Simulation summary

Within DFT-r2SCAN, CaNiBN (P4/nmm, #129) is found to have a volume of the conventional unit cell (8 atoms) of 93.20 Å³.

Ta3SBr7 (Cm, #8) was studied in r²SCAN+rVV10, where its volume of the conventional unit cell equals 549.6 Å³, its number of formula units Z equals 2 and its volume per atom equals 24.98 Å³.

Within r²SCAN+U, NbMoF8 (Cmmm, #65) is found to have a volume of the conventional unit cell (Z = 2) of 256.2 Å³.

Within r²SCAN+rVV10, Li2Cu2TiTe4 (C2/m, #12) is found to have a volume of the conventional unit cell (18 atoms) of 401.6 Å³.

CoCuO4 (I41md, #109) was studied in DFT-HSE06, where its volume of the conventional unit cell (24 atoms) equals 212.5 Å³.

InTaN (Pmm2) was studied in DFT-r2SCAN, where its volume of the conventional unit cell (78 atoms) equals 1225 Å³.

SiC3O8 (C2, #5) was studied in DFT-r2SCAN, where its volume of the conventional unit cell (Z = 2) equals 206.3 Å³.

InBi (P4/nmm, #129) was studied in PBEsol+D3(BJ) (remark: doubtful: it relaxed to a cell whose proportions differ from the given one's by over 8%), where its volume of the conventional unit cell equals 110.3 Å³, its number of formula units Z equals 2 and its volume per atom equals 27.58 Å³.

InSb (R-3m) was studied in DFT-PBEsol (remark: doubtful: the k-mesh, or the interpolation on it, may be too coarse), where its volume of the conventional unit cell (hexagonal axes) equals 156.9 Å³ and its number of atoms in the cell equals 6.

Within r²SCAN+rVV10, HfO(NO3)2 (P21/m, #11) is found to have a volume of the conventional unit cell of 258.0 Å³ and a number of atoms in the cell of 20.

Within DFT-PBE, Ti2NbAlB4 (Pmm2, #25) is found to have a volume of the conventional unit cell of 84.72 Å³ and a number of atoms in the cell of 8.

NaAsS2 (C2/c, #15) was studied in DFT-PBEsol, where its volume of the conventional unit cell equals 346.9 Å³ and its number of formula units Z equals 4.

Ta2Cr3C2N3 (P3m1, #156) was studied in DFT-r2SCAN, where its volume of the conventional unit cell (10 atoms) equals 93.77 Å³ and its volume per atom equals 9.377 Å³.

Within DFT-r2SCAN, HfTi5C4 (Cm, #8) is found to have a volume of the conventional unit cell of 252.0 Å³, a number of formula units Z of 2 and a volume per atom of 12.60 Å³.

Within r²SCAN+rVV10, CsNpSe2 (P63/mmc, #194) is found to have a volume of the conventional unit cell of 271.1 Å³ and a number of formula units Z of 2.

Within DFT-r2SCAN, In2O3 (Pbcn) is found to have a volume of the conventional unit cell (Z = 4) of 246.8 Å³.

Within r²SCAN+rVV10, fluoborite (Mg3(BO3)F3) is found to have a volume of the conventional unit cell of 205.8 Å³ and a number of atoms in the cell of 20.

CuCo2O4 (R3m) was studied in DFT-r2SCAN, where its volume of the conventional unit cell (hexagonal axes) equals 396.1 Å³, its number of atoms in the cell equals 42 and its volume per atom equals 9.430 Å³.

Within DFT-PBEsol, Heusler Ni2HfAl (Fm-3m, #225) is found to have a volume of the conventional unit cell (16 atoms) of 218.4 Å³.

Within HISS, TiCo2Al5 (P2/m, #10) is found to have a volume of the conventional unit cell (Z = 1) of 108.2 Å³.

Within DFT-PBEsol, antifluorite Mg2C is found to have a volume of the conventional unit cell (Z = 4) of 159.6 Å³.

Within r²SCAN+rVV10, Li7Ba2Au (I4/mmm, #139) is found to have a volume of the conventional unit cell of 1107 Å³ and a number of formula units Z of 4.

Sr4Bi2O (I4mm, #107) was studied in r²SCAN+rVV10, where its volume of the conventional unit cell (14 atoms) equals 438.1 Å³.

Within DFT-r2SCAN, Y2Ag2Te3Se (Cm, #8) is found to have a volume of the conventional unit cell of 456.6 Å³, a number of formula units Z of 2 and a volume per atom of 28.54 Å³.